First-principles data

YIn [Cmcm] by r2SCAN meta-GGA -> shear modulus 33.6 GPa, Young's modulus 85.3 GPa, Poisson ratio 0.27, density 5.97 g/cm³, hydrostatic bulk modulus 61.0 GPa, universal anisotropy index 1.0
V4Co5 [I4/mmm] by r2SCAN meta-GGA -> shear modulus 78.6 GPa, Young's modulus 207 GPa, Poisson ratio 0.32, density 7.92 g/cm³, hydrostatic bulk modulus 183 GPa, universal anisotropy index 1.8
MgRhCuIn [F-43m] by r2SCAN meta-GGA -> shear modulus 36.5 GPa, Young's modulus 99.7 GPa, Poisson ratio 0.36, density 8.10 g/cm³, hydrostatic bulk modulus 123 GPa, universal anisotropy index 6.2
NiPtGe [P4/nmm] by r2SCAN meta-GGA -> shear modulus 44.4 GPa, Young's modulus 124 GPa, Poisson ratio 0.40, density 13.3 g/cm³, hydrostatic bulk modulus 202 GPa, universal anisotropy index 1.1
Zr₅Si₂Bi [I4/mcm] by r2SCAN meta-GGA -> shear modulus 71.1 GPa, Young's modulus 178 GPa, Poisson ratio 0.26, density 7.25 g/cm³, hydrostatic bulk modulus 120 GPa, universal anisotropy index 0.23
Ta₇Mo [Cmmm] by r2SCAN+rVV10 -> shear modulus 66 GPa, Young's modulus 181 GPa
BaRhIn₅ [P4/mmm] by r2SCAN meta-GGA -> shear modulus 34.0 GPa, Young's modulus 84.2 GPa, Poisson ratio 0.24, density 7.45 g/cm³, hydrostatic bulk modulus 53.9 GPa, universal anisotropy index 0.02
ZnSnAs₂ [R3m] by r2SCAN+rVV10 -> shear modulus 33.0 GPa, Young's modulus 84.0 GPa, Poisson ratio 0.27, density 5.55 g/cm³, hydrostatic bulk modulus 61.7 GPa, universal anisotropy index 0.65; vs lab value: ZnSnAs2 (I-42d): Young's modulus 97.7 GPa, density 5.53 g/cm³ (298 K, pycnometry)
Mn₂TeCl₂ [I4̄m2] by r2SCAN+rVV10 -> shear modulus 9 GPa, Young's modulus 24 GPa
Ni₂TiAl [Fm3̄m] by r2SCAN meta-GGA -> shear modulus 72 GPa, Young's modulus 190 GPa; vs lab value: Ni2TiAl (phase not stated): Young's modulus 262.3 GPa (reaction phase in brazed joint, nanoindentation)
BaCaAg₄ [P6/mmm] by r2SCAN meta-GGA -> shear modulus 17.4 GPa, Young's modulus 46.0 GPa, Poisson ratio 0.32, density 6.38 g/cm³, hydrostatic bulk modulus 41.4 GPa, universal anisotropy index 0.24
La₂Th₂Pu [R3̄m] by r2SCAN meta-GGA -> shear modulus 26.6 GPa, Young's modulus 62 GPa